r2SCAN meta-GGA predicts that intermetallic PdGa₄ in P4̄2₁c has a free-carrier plasma energy without interband screening of 6.24 eV, a minimum unscreened plasma energy over polarizations of 4.82 eV, a lowest plasmon frequency of 13.86 eV, a −ε_1/ε_2 at 633 nm of 0.69, an α_s (opaque sample) of 25 % and a T_lum (film thickness 10 nm) of 14 %.
r2SCAN meta-GGA predicts that intermetallic FeCoGa₂ in I4/mmm has a free-carrier plasma energy without interband screening of 2.99 eV, a minimum unscreened plasma energy over polarizations of 2.93 eV, a lowest plasmon frequency of 18.43 eV, an α_s (opaque sample) of 47 %, a T_lum (film thickness 10 nm) of 25 % and a width of the photon-energy range with hyperbolic dispersion of 0.00 eV.
r2SCAN meta-GGA gives Zr₉Al₄O₃ (zirconium aluminum oxide) in P6₃/mmc a free-carrier plasma energy without interband screening of 1.80 eV, a minimum unscreened plasma energy over polarizations of 1.64 eV, a lowest plasmon frequency of 15.58 eV, an α_s (opaque sample) of 45 %, a T_lum (film thickness 10 nm) of 21 % and a width of the photon-energy range with hyperbolic dispersion of 0.00 eV.
r2SCAN meta-GGA gives intermetallic Pd₂Au₃Ga₂ in C2/m a free-carrier plasma energy without interband screening of 6.75 eV, a minimum unscreened plasma energy over polarizations of 5.36 eV, a −ε_1/ε_2 at 633 nm of 0.73, an α_s (opaque sample) of 31 %, a T_lum (film thickness 10 nm) of 36 % and a width of the photon-energy range with hyperbolic dispersion of 0.00 eV.
r2SCAN meta-GGA gives Y2IrPtC in P4/mmm a free-carrier plasma energy without interband screening of 5.50 eV, a minimum unscreened plasma energy over polarizations of 4.35 eV, a lowest plasmon frequency of 8.16 eV, a −ε_1/ε_2 at 633 nm of 0.03, an α_s (opaque sample) of 45 % and a T_lum (film thickness 10 nm) of 34 %.
r2SCAN meta-GGA predicts that intermetallic Ca₂Mg₇ in R3̄m has a free-carrier plasma energy without interband screening of 4.24 eV, a minimum unscreened plasma energy over polarizations of 4.02 eV, a lowest plasmon frequency of 10.09 eV, a −ε_1/ε_2 at 633 nm of 1.5, an α_s (opaque sample) of 21 % and a T_lum (film thickness 10 nm) of 33 %.
r2SCAN meta-GGA predicts that intermetallic MgAg₃Ga₂ in Cmmm has a free-carrier plasma energy without interband screening of 7.68 eV, a minimum unscreened plasma energy over polarizations of 7.32 eV, a lowest plasmon frequency of 10.60 eV, a −ε_1/ε_2 at 633 nm of 1.0, an α_s (opaque sample) of 22 % and a T_lum (film thickness 10 nm) of 21 %.
r2SCAN meta-GGA predicts that intermetallic SrMg₆Au₄ in P6̄m2 has a free-carrier plasma energy without interband screening of 4.87 eV, a minimum unscreened plasma energy over polarizations of 4.02 eV, a lowest plasmon frequency of 8.13 eV, a −ε_1/ε_2 at 633 nm of 1.1, an α_s (opaque sample) of 24 % and a T_lum (film thickness 10 nm) of 31 %.
r2SCAN meta-GGA predicts that intermetallic Ca₂Ni₂Al₃ in C2/m has a free-carrier plasma energy without interband screening of 4.12 eV, a minimum unscreened plasma energy over polarizations of 3.08 eV, a lowest plasmon frequency of 13.53 eV, a −ε_1/ε_2 at 633 nm of 0.19, an α_s (opaque sample) of 42 % and a T_lum (film thickness 10 nm) of 32 %.
r2SCAN meta-GGA gives La3Mg4Si4 in Immm a free-carrier plasma energy without interband screening of 2.41 eV, a minimum unscreened plasma energy over polarizations of 2.33 eV, a lowest plasmon frequency of 13.18 eV, an α_s (opaque sample) of 52 %, a T_lum (film thickness 10 nm) of 26 % and a width of the photon-energy range with hyperbolic dispersion of 0.00 eV.
r2SCAN meta-GGA predicts that intermetallic SrPd₉Pt₃ in C2/m has a free-carrier plasma energy without interband screening of 3.53 eV, a minimum unscreened plasma energy over polarizations of 3.00 eV, a lowest plasmon frequency of 7.87 eV, a −ε_1/ε_2 at 633 nm of 0.56, an α_s (opaque sample) of 30 % and a T_lum (film thickness 10 nm) of 24 %.
r2SCAN meta-GGA gives intermetallic Ba₃Au₄ in Cmcm a free-carrier plasma energy without interband screening of 2.85 eV, a minimum unscreened plasma energy over polarizations of 2.78 eV, a lowest plasmon frequency of 7.80 eV, a −ε_1/ε_2 at 633 nm of 0.31, an α_s (opaque sample) of 48 % and a T_lum (film thickness 10 nm) of 40 %.
r2SCAN meta-GGA predicts that MnFeSi in P3m1 has a free-carrier plasma energy without interband screening of 1.25 eV, a minimum unscreened plasma energy over polarizations of 1.16 eV, a lowest plasmon frequency of 22.72 eV, an α_s (opaque sample) of 47 %, a T_lum (film thickness 10 nm) of 17 % and a width of the photon-energy range with hyperbolic dispersion of 0.00 eV.
r2SCAN meta-GGA predicts that Hf3CSb in Cmcm has a free-carrier plasma energy without interband screening of 3.41 eV, a minimum unscreened plasma energy over polarizations of 2.55 eV, a lowest plasmon frequency of 18.76 eV, an α_s (opaque sample) of 49 %, a T_lum (film thickness 10 nm) of 31 % and a width of the photon-energy range with hyperbolic dispersion of 0.00 eV.
r2SCAN meta-GGA gives intermetallic CaAg in Cmcm a free-carrier plasma energy without interband screening of 5.05 eV, a minimum unscreened plasma energy over polarizations of 4.45 eV, a lowest plasmon frequency of 4.05 eV, an above-plasmon transparency window width of 0.00 eV, a −ε_1/ε_2 at 633 nm of 1.2 and an α_s (opaque sample) of 28 %.
r2SCAN meta-GGA predicts that intermetallic ZrPdAu₄ in C2/m has a free-carrier plasma energy without interband screening of 3.60 eV, a minimum unscreened plasma energy over polarizations of 3.36 eV, a lowest plasmon frequency of 10.67 eV, an α_s (opaque sample) of 44 %, a T_lum (film thickness 10 nm) of 25 % and a width of the photon-energy range with hyperbolic dispersion of 0.00 eV.